Computed values

When Ca2TaMoO6 (space group No. 12) is calculated with r²SCAN+U, the E(VB) − E(VB−1) in the spin channel of the valence-band maximum is 0.12 eV.
We ran r²SCAN+D3(BJ) on BiPTe2Br2 (space group No. 6) and found that its length of lattice vector a is 6.581 Å, its unit-cell edge length b is 4.025 Å, its c-axis lattice parameter is 7.207 Å, its crystal density is 5.701 g cm⁻³, its average nearest-neighbor distance is 2.722 Å and its mean interatomic distance between bromine and its 3 nearest neighbouring atoms is 3.072 Å.
We ran WC on HfVPt2 (space group Imma) (remark: doubtful: the cell and its end members may not have kept one structure) and found that its ΔH_mix relative to HfPt (P4/nmm) and VPt (P4/nmm) is 47.21 meV per atom.
We ran r²SCAN shifted to the HSE06 gap on ordered Mg0.5Zn0.5S (space group No. 33) and found that its index of refraction along a at a wavelength of 589 nm is 2.18, its real part of the refractive index for E ∥ b at 589 nm is 2.18 and its n (E ∥ c, λ = 589 nm) is 2.20.
When LaScMoO6 (space group No. 149) is calculated with r2SCAN, the maximum thickness-shear electromechanical coupling coefficient k² is 4.5 %, the maximum effective transverse piezoelectric stress constant of a clamped thin film is 1.89 C/m2 and the max. energy harvesting FoM is 11.5 GPa.
When CuMg2(AsO4)2 (space group No. 2) is calculated with r2SCAN, the E_hull is 0.0 meV per atom, the energy of cohesion is 4.61 eV per atom and the crystal density is 4.17 g cm⁻³.
We ran r²SCAN+rVV10 on TiH2 (101) (I4/mmm) on top of AlN (0001)A (P63mc), lattice match 2 (remark: this method failed a lab check: work of separation) and found that its separation work is 2.58 J m⁻².
We ran r²SCAN+rVV10 on C4H14ClErO9 (space group C2/c) and found that its avg. Bader vol. (Er) is 12.0 Å^3, its avg. Bader vol. (H) is 3.2 Å^3, its avg. Bader vol. (C) is 6.6 Å^3, its avg. Bader vol. (O) is 16.5 Å^3 and its avg. Bader vol. (Cl) is 32.0 Å^3.
When Na3Sc(PO4)2 (space group No. 12) is calculated with HSE06, the calculated minimum direct band gap is 6.34 eV and the calculated band-gap energy (incl. SOC) is 6.34 eV.
We ran PET-OMAD-S (machine-learned potential) on Ga2Al2BN5 (space group No. 160) and found that its enthalpy of formation is -0.9 eV per atom.
When BaNiNp2S4 (space group No. 63) is calculated with r2SCAN, the nearest-neighbour Ni–S distance is 2.27 Å, the nearest-neighbour Np–S distance is 2.70 Å and the nearest-neighbour Ba–S distance is 3.10 Å.
We ran r²SCAN+U on double perovskite La2NiIrO6 and found that its highest magnetic moment on any atom is 1.66 μ_B, its net magnetization is 0.09 T and its ferromagnetic stabilization energy relative to the lowest competing magnetic order is -8 meV per magnetic atom.
We ran HSE06 on In2HfS3 (space group No. 11) and found that its calculated minimum direct band gap is 0.69 eV, its calculated band-gap energy (incl. SOC) is 0.11 eV and its calculated lowest direct energy gap with spin–orbit effects is 0.69 eV.
When C16H48Ge4Tl2P2 (space group P-1) is calculated with SOGGA (remark: doubtful), the hole effective mass (harmonic mean over directions) is 8.651 mₑ.
We ran r2SCAN on sodium tetratitanate (space group No. 12) and found that its enthalpy of formation is -3.1 eV per atom.
We ran r2SCAN on Zr3Pd2PtGa3 (space group No. 174) and found that its nearest-neighbour Pd–Ga distance is 2.60 Å, its nearest-neighbour Pt–Ga distance is 2.69 Å, its nearest-neighbour Zr–Pt distance is 2.77 Å and its nearest-neighbour Zr–Pd distance is 2.79 Å.
When Zn2Te2O7 (space group P1) is calculated with r²SCAN shifted to the HSE06 gap, the n_∞ is 2.01, the electronic dielectric constant is 4.05, the refractive index at 589 nm is 2.08, the static electronic birefringence is 0.123, the birefringence at a wavelength of 589 nm is 0.149 and the V-number is 19.
When NaLa3Te4 (space group No. 139) is calculated with r²SCAN+rVV10, the bulk modulus K is 51 GPa.
We ran r2SCAN on CaMnTa2N4 (space group No. 63) and found that its net magnetic moment μ is 0.0 μB per atom.
We ran HSE06 on a (010) slab of cobalt(II) pyrovanadate (space group No. 12) (8.5 Å film) and found that its largest on-site spin moment is 2.678 μ_B.
When Na6CaI8 (space group No. 225) is calculated with r²SCAN+rVV10, the energy separation between the two highest valence bands is 0.00 eV.
When an Ag-for-Pb substitution (Ag_Pb) in orthorhombic lead(II) zirconate is calculated with r²SCAN, against HSE06's band edges, the donor level below the CBM is 3.22 eV, the acceptor ionisation energy (E_A − E_V) is 0.64 eV and the ionization energy of the deepest defect level, measured from the nearer band edge is 0.64 eV.
When a (10-11) slab of ordered GeTe0.5Se0.5 (space group No. 166) (half a plane of Se termination above Ge, from the bulk band edges) is calculated with r2SCAN, the E_vac − E_CBM is 4.1 eV.
When CaHfNi2 (space group No. 123) is calculated with r2SCAN, the Re ε_r at 633 nm wavelength is -1.9 and the Im(ε) at 633 nm is 13.
We ran PBEsol on TiPtCu (space group P4/nmm) and found that its bulk modulus K is 184 GPa.
We ran r2SCAN on Zr5Pd (space group No. 65) and found that its enthalpy of formation is -0.2 eV per atom.
When Ag2HgGeSe3S (space group No. 8) is calculated with HSE06 + spin-orbit coupling, the intrinsic Seebeck coefficient along the direction of highest electrical conductivity at 600 K is -398 μV/K, the intrinsic Seebeck coefficient along the direction of highest electrical conductivity at 900 K is -300 μV/K, the intrinsic S at T = 600 K along the principal axis with the second-largest σ is -492 μV/K, the intrinsic S at T = 900 K along the principal axis with the second-largest σ is -330 μV/K, the intrinsic thermopower along the third most conductive direction at 600 K is -579 μV/K and the intrinsic thermopower along the third most conductive direction at 900 K is -361 μV/K.
We ran r2SCAN on CaCo2AsN (space group Cmcm) and found that its Co 3d PDOS per atom integrated over occupied states is 7.7, its E_F-referenced center of mass of the occupied Co 3d partial DOS is -2.72 eV, its As 4s PDOS per atom integrated over occupied states is 1.6, its E_F-referenced center of mass of the occupied As 4s partial DOS is -12.54 eV, its As 4p PDOS per atom integrated over occupied states is 4.0 and its E_F-referenced center of mass of the occupied As 4p partial DOS is -4.75 eV.
When Ti2Rh5Ge (space group No. 55) is calculated with r2SCAN, the volume-normalized absorption cross section of a small nanosphere in water (400–700 nm) is 6.3 μm²/μm³ and the volume-normalized absorption cross section of a small nanosphere in water (700–1350 nm) is 2.9 μm²/μm³.
We ran HSE06 on Cd2Hg2ZnS5 (space group No. 160) and found that its calculated min. direct gap is 1.215 eV.
When ordered PtSe0.25S0.75 (space group No. 115) is calculated with r2SCAN, the shear modulus μ is 32.5 GPa, the E-modulus is 90.3 GPa, the Poisson coefficient is 0.39, the crystal density is 10.2 g cm⁻³, the incompressibility K is 128 GPa and the A_U is 3.2.
When BaZnAl3 (space group No. 107) is calculated with r2SCAN, the resistivity–mean free path product along the worst axis is 26.0 ×10⁻¹⁶ Ω m².